Calculated properties

When Zn3Ni3Co2Se8 [P-4] is calculated with r2SCAN meta-GGA, the conventional cell volume (Z = 1) is 340.3 Å³.
When InMnVBr6 [P312] is calculated with HISS, the conventional cell volume (Z = 1) is 254.0 Å³ and the volume per atom is 28.22 Å³.
We ran PET-MAD-S 1.6 (machine-learned potential) on WPtAu [P4/nmm] and found that its conventional cell volume is 97.53 Å³ and its number of formula units Z is 2.
When SrAu2 [Imma] is calculated with r²SCAN+rVV10, the conventional cell volume (Z = 4) is 289.2 Å³ and the volume per atom is 24.10 Å³.
When ScTaTiFe3 [I4/mmm] is calculated with GGA-PBEsol, the conventional cell volume (Z = 4) is 324.8 Å³ and the volume per atom is 13.53 Å³.
When Mo10Ru15Ir14Zn21 [C2/m] is calculated with r2SCAN meta-GGA, the conventional cell volume (120 atoms) is 1685 Å³.
When PdNi4 [C2/m] is calculated with EAM (force field), the conventional cell volume (Z = 2) is 117.9 Å³.
We ran GGA-PBEsol on lithium tantalate [P4/mbm] and found that its conventional cell volume (10 atoms) is 113.0 Å³.
We ran GGA-PBEsol on TaAg6Al5 [Cmmm] and found that its conventional cell volume (24 atoms) is 394.0 Å³ and its volume per atom is 16.42 Å³.
When ScWN3 [Pmc2_1] is calculated with r2SCAN meta-GGA, the conventional cell volume is 118.9 Å³, the number of formula units Z is 2 and the volume per atom is 11.89 Å³.
We ran Stillinger-Weber (force field) on zinc telluride [P6_3mc] and found that its conventional cell volume is 227.1 Å³ and its number of atoms in the cell is 8.
We ran GGA-PBE on Zn6SeS2Te3 [P31m] and found that its conventional cell volume (Z = 1) is 302.4 Å³ and its volume per atom is 25.20 Å³.